{"compound": "cubic perovskite BaZrO3", "method": "HSEsol", "conventional cell volume [Å³]": 72.05, "number of formula units Z": 1}
{"compound": "Au2AgIn", "space_group": "I4/mmm", "method": "PET-OMat-S (machine-learned potential)", "conventional cell volume [Å³]": 151.2, "number of formula units Z": 2}
{"compound": "NiPdSe2", "space_group": "P-1", "method": "DFT-r2SCAN", "conventional cell volume (Z = 2) [Å³]": 166.1}
{"compound": "Ta6Nb", "space_group": "R-3, rhombohedral", "method": "SevenNet-0 (machine-learned potential)", "conventional cell volume (hexagonal axes, Z = 3) [Å³]": 384.4}
{"compound": "matlockite-type BaHCl", "method": "DFT-HSE06", "conventional cell volume [Å³]": 140.2, "number of formula units Z": 2}
{"compound": "MgIn2GeN4", "space_group": "Pmm2, orthorhombic", "method": "DFT-r2SCAN", "conventional cell volume (8 atoms) [Å³]": 106.5}
{"compound": "InGa5Sb6", "space_group": "P3m1, trigonal", "method": "HSE12s", "conventional cell volume [Å³]": 358.5, "number of atoms in the cell": 12}
{"compound": "GdTe2", "space_group": "Immm, orthorhombic", "method": "DFT-r2SCAN", "conventional cell volume [Å³]": 379.6, "number of atoms in the cell": 12}
{"compound": "ZrTiN", "space_group": "Pmmn, orthorhombic", "method": "DFT-r2SCAN", "conventional cell volume (Z = 2) [Å³]": 86.70}
{"compound": "InAl4P5", "space_group": "Cm, monoclinic", "method": "DFT-r2SCAN", "conventional cell volume [Å³]": 429.4, "number of formula units Z": 2}
{"compound": "Si5GeSb8", "space_group": "Pm, monoclinic", "method": "DFT-PBE", "conventional cell volume [Å³]": 464.4, "number of formula units Z": 1}
{"compound": "PbTe3", "space_group": "P4/mmm, tetragonal", "method": "SG4", "conventional cell volume (Z = 1) [Å³]": 127.5}
{"compound": "zincblende SiSn", "method": "r2SCAN+SOC", "conventional cell volume [Å³]": 218.9, "number of atoms in the cell": 8}
{"compound": "TiNb2Ru3", "space_group": "P4/mmm, tetragonal", "method": "PET-OMAD-S (machine-learned potential)", "conventional cell volume (6 atoms) [Å³]": 89.94}
{"compound": "ScInN2", "space_group": "P4/mmm, tetragonal", "method": "PET-OMat-S (machine-learned potential)", "conventional cell volume [Å³]": 49.30, "number of formula units Z": 1}
{"compound": "Mn6Fe17O32", "space_group": "P-1, triclinic", "method": "r2SCAN+U", "conventional cell volume [Å³]": 611.6, "number of atoms in the cell": 55}